Calculated properties

compound	space group	method	V/N [Å3/atom]
orthorhombic TaNiTe2	Pmna	r²SCAN+rVV10	23